Calculated properties

| formula | symmetry | functional | remark | formation energy referenced to the P4/mmm phases of TaRh and TaAu [meV per atom] |
|---|---|---|---|---|
| Ta2RhAu | P4/mmm, #123 | rev-vdW-DF2 | doubtful: it includes the strain energy of another functional's geometry | -21.00 |